Computed values

PET-MAD-S 1.6 (machine-learned potential) predicts that Ba2SrMg (P4/mmm, no. 123) has a lowest zone-center optical phonon frequency (negative if imaginary) of 48.26 cm^-1.
HSE06 predicts that YRu2RhC (P4/mmm, no. 123) has a calculated bandgap energy of 0.00 eV.
HSE06+SOC gives electrons in Sr5Sn3 (I4/mcm) a maximum PF/τ at 600 K of 11 ×10¹⁰ W/(m K² s) and a maximum PF/τ at 900 K of 18 ×10¹⁰ W/(m K² s).
HSE06 predicts that AuIn3As2Te2 (P-4m2, no. 115) has a calculated bandgap energy of 0.16 eV.
PBEsol predicts that In2Ga2S5Se (C2, no. 5) ([100] axis strained uniaxially by -1.5%) (remark: without LO-TO splitting) has a maximum zone-center phonon frequency (no LO-TO splitting) of 347 cm^-1.
r²SCAN+rVV10 predicts that a-Ge0.44Sb0.14Te0.13Se0.29 (remark: a learned potential made the glass) has a phonon heat capacity Cv(100 K) in the harmonic approximation of 0.204 J/(g K), a phonon heat capacity Cv(150 K) in the harmonic approximation of 0.240 J/(g K), a phonon heat capacity Cv(200 K) in the harmonic approximation of 0.256 J/(g K), a phonon heat capacity Cv(250 K) in the harmonic approximation of 0.265 J/(g K), a phonon heat capacity Cv(300 K) in the harmonic approximation of 0.270 J/(g K) and a phonon heat capacity Cv(400 K) in the harmonic approximation of 0.275 J/(g K).
r2SCAN gives Sr2Rh4AgSn3 (P-4m2, no. 115) a calculated band gap in the presence of spin-orbit coupling of 0.00 eV.
r2SCAN predicts that the (01-12) surface of Rh2H3 (R-3c) has a work function Φ of 5.49 eV.
r2SCAN gives Y2Pt3Ga9 (C2/c) a N(EF) including spin-orbit coupling of 0.44 per eV per atom.
r²SCAN+rVV10 shifted to the HSE06 gap gives C14H12Br2O2 (C2/c, no. 15) a lowest photon energy with direct absorption coefficient α_dir ≥ 1 μm⁻¹ of 4.87 eV, a calculated absorption edge offset above Eg of 0.01 eV, a lowest photon energy with direct absorption coefficient α_dir ≥ 10 μm⁻¹ of 4.93 eV, an optical absorption coefficient for vertical transitions at a wavelength of 589 nm of 0.00 per μm and a theoretical maximum power conversion efficiency of a 0.5 μm thick solar cell from direct absorption of 0.0 %.
r2SCAN predicts that SrSb2Te4 (I4/mmm, no. 139) has a volume per atom of 34.6 Å³ per atom.
r2SCAN gives Ba2Au17 (R-3m) an imaginary part of the interband dielectric function at 0.5 eV of 148, an imaginary part of the interband dielectric function at 0.75 eV of 80, an imaginary part of the interband dielectric function at 1 eV of 43, an imaginary part of the interband dielectric function at 1.25 eV of 26, an imaginary part of the interband dielectric function at 1.5 eV of 18 and an imaginary part of the interband dielectric function at 2 eV of 11.
r2SCAN gives PdSnSb (P21/c) an average partial charge on palladium by Bader partitioning of -0.60 e, an average partial charge on tin by Bader partitioning of 0.53 e and an average partial charge on antimony by Bader partitioning of 0.07 e.
r2SCAN predicts that LiB (lithium monoboride) (R-3m, no. 166) has a formation enthalpy of -0.20 eV/atom.
r2SCAN gives Gd2Si2O7 (gadolinium pyrosilicate) (P2_1/c, no. 14) a ΔE_hull of 9 meV/atom, a cohesive energy Ec of 6.82 eV/atom and a density ρ of 5.47 g/cm^3. In experiments on Gd2Si2O7 (phase not stated), the density is 5.34 g/cm³.
r2SCAN gives thiospinel NiFe2S4 an average partial charge on nickel by Bader partitioning of 0.54 e, an average partial charge on iron by Bader partitioning of 1.00 e and an average partial charge on sulfur by Bader partitioning of -0.63 e.
HSE06 predicts that a Zr vacancy in HfZrO4 (HZO) (Pc, no. 7) (ordered alloy structure) (remark: v_Zr(0) can rearrange into a lower defect; the host may rearrange around v_Zr(0); v_Zr can rearrange into a lower defect) has a net magnetic moment of the defect with charge 0 of 0 μB.
r2SCAN predicts that HfAl4C4 (P-3m1) (at 600 K) (remark: metallic, and in good metals electrons carry most of the heat; by r2SCAN, their part is 6.7 W/(m K) at 300 K; the lattice part leaves out scattering by electrons, so may be too high) has a κph of 7.7 W m-1 K-1, a phonon thermal conductivity of the isotopically pure crystal of 7.8 W m-1 K-1, a lattice thermal conductivity κL for 100 nm grains of 6.5 W m-1 K-1, a thermal diffusivity due to phonons of 2.4 mm²/s, an isochoric volumetric heat capacity of 3.17 MJ/(m³ K) and a heat-capacity-weighted anharmonic linewidth-to-frequency ratio in percent of 2.2.
DD-RSH-CAM with spin-orbit coupling gives ZnAs (zinc monoarsenide) (Pbca, no. 61) (at the r2SCAN geometry) a calculated minimum direct energy gap of 1.34 eV.
r²SCAN with HSE06 band edges predicts that vanadium substituting for Li in Li8N2Te (I4_1md, no. 109) (8b position, fractional coordinates 0, 0.15, 0.18, optimal growth conditions for forming the defect) has a defect formation energy ΔHD,q (q = -2, EF = EV) of 12.62 eV and a defect formation energy ΔHD,q (q = -3, EF = EV) of 16.34 eV.
r2SCAN predicts that Mg2(SeO3)F2 (Pnma, no. 62) has an EFG tensor eigenvalue Vzz for F of -3.73 ×10²¹ V/m² and a η of the EFG at F of 0.41.
r2SCAN predicts that Ti3Ga2Al3 (Pmmm) has an imaginary part of the interband dielectric function at 3 eV of 14 and an imaginary part of the interband dielectric function at 5 eV of 15.
r2SCAN predicts that NbO (niobium monoxide) (Pm-3m, no. 221) has an average linear thermal expansion coefficient at 1000 K of 7.0 ppm/°C and an average linear thermal expansion coefficient at 1300 K of 7.1 ppm/°C.
r²SCAN+U+rVV10 predicts that NaTlFeCl5 (C2/c, no. 15) has a distance between the nearest iron and chlorine atoms of 2.21 Å, a distance between the nearest sodium and chlorine atoms of 2.55 Å and a distance between the nearest thallium and chlorine atoms of 2.83 Å.